First-principles data

We ran r2SCAN+rVV10 on CsBi2CuS4 (R3m) and found that its conventional cell volume (hexagonal axes, 24 atoms) is 614.4 Å³.
When MnFe2S4 (R3m) is calculated with r2SCAN+rVV10, the conventional cell volume (hexagonal axes, Z = 6) is 744.7 Å³.
We ran SevenNet-l3i5 (machine-learned potential) on Hf2Ge (I4/mcm) and found that its conventional cell volume (Z = 4) is 233.4 Å³ and its volume per atom is 19.45 Å³.
We ran r2SCAN on Nb6MnRh (Pm-3) and found that its conventional cell volume is 136.8 Å³, its number of formula units Z is 1 and its volume per atom is 17.10 Å³.
We ran r2SCAN on TiNbNi (I4mm) and found that its conventional cell volume (6 atoms) is 90.60 Å³.
We ran MS2 on Cs2PtC2 (P-3m1) and found that its conventional cell volume (Z = 1) is 145.7 Å³ and its volume per atom is 29.15 Å³.
We ran r2SCAN+rVV10 on Ba3ZrTi2O9 (Cm) and found that its conventional cell volume (30 atoms) is 399.6 Å³.
We ran PET-OMat-S (machine-learned potential) on SnWO5 (Pm) and found that its conventional cell volume is 99.61 Å³ and its number of formula units Z is 1.
When Sr2CoAl (R3m) is calculated with PET-OMat-S (machine-learned potential), the conventional cell volume (hexagonal axes) is 382.8 Å³ and the number of formula units Z is 3.
When CaF2 (Fm-3m) is calculated with r2SCAN, the conventional cell volume (Z = 4) is 160.9 Å³.
We ran r2SCAN on NbMnRu2 (P4/mmm) and found that its conventional cell volume is 59.48 Å³ and its number of formula units Z is 1.
We ran HSE06 on Ga2Si2O7 (C2/m) and found that its conventional cell volume is 228.4 Å³ and its number of atoms in the cell is 22.
When VFeCoRh (Pmmm) is calculated with PBEsol, the conventional cell volume is 46.35 Å³ and the number of formula units Z is 1.
We ran SG4 on In5AlP4Sb2 (Pm) and found that its conventional cell volume is 327.2 Å³ and its number of formula units Z is 1.
When NbCuGe (Pnma) is calculated with r2SCAN, the conventional cell volume is 176.6 Å³ and the number of formula units Z is 4.
We ran PET-OMat-S+D3(BJ) (machine-learned potential) on YScN2 (P-4m2) and found that its conventional cell volume is 64.27 Å³, its number of atoms in the cell is 4 and its volume per atom is 16.07 Å³.
When HInSe2 (R3m) is calculated with PBEsol, the conventional cell volume (hexagonal axes) is 280.8 Å³, the number of formula units Z is 3 and the volume per atom is 23.40 Å³.
We ran r2SCAN+U on V2Mo2O11 (R-3m) and found that its conventional cell volume (hexagonal axes, 45 atoms) is 633.1 Å³.
When defect chalcopyrite CdAl2Te4 is calculated with PBEsol, the conventional cell volume is 443.5 Å³ and the number of atoms in the cell is 14.
When Ba2CaWS6 (I4/m) is calculated with PET-MAD-S 1.6 (machine-learned potential), the conventional cell volume is 503.6 Å³ and the number of formula units Z is 2.
When InAl3As3Bi (Cm) is calculated with r2SCAN, the conventional cell volume (16 atoms) is 422.0 Å³.
When Fe3RhO6 (Pna21) is calculated with r2SCAN, the conventional cell volume is 427.2 Å³, the number of formula units Z is 4 and the volume per atom is 10.68 Å³.
When CuGa2Si2N5 (P-6m2) is calculated with r2SCAN, the conventional cell volume (Z = 1) is 111.0 Å³ and the volume per atom is 11.10 Å³.
When NbSiC2 (P63mc) is calculated with PBE, the conventional cell volume (8 atoms) is 99.40 Å³.
When ThCoSb (F-43m) is calculated with PBE, the conventional cell volume (Z = 4) is 277.4 Å³.
When 1T-palladium diselenide is calculated with PET-OMAD-S (machine-learned potential) (remark: doubtful: it relaxed to a cell whose proportions differ from the given one's by over 8%), the conventional cell volume is 57.08 Å³ and the number of atoms in the cell is 3.
We ran r2SCAN on ZrC (zirconium monocarbide) (P6/mmm) and found that its conventional cell volume is 82.12 Å³ and its number of formula units Z is 3.
When CaMg5As4 (P-3m1) is calculated with MS1, the conventional cell volume (Z = 1) is 225.0 Å³.
We ran PBEsol on B3PAsSb (Imm2) and found that its conventional cell volume is 170.3 Å³ and its number of formula units Z is 2.
When TiSnS3Se (P3m1) is calculated with PBE+D3(BJ), the conventional cell volume (6 atoms) is 127.1 Å³.
When InTaS2Se2 (Pm) is calculated with PBE+D3(BJ), the conventional cell volume is 140.6 Å³ and the number of atoms in the cell is 6.
When Ta4V2C3S3 (C2/c) is calculated with r2SCAN, the conventional cell volume is 625.9 Å³ and the number of atoms in the cell is 48.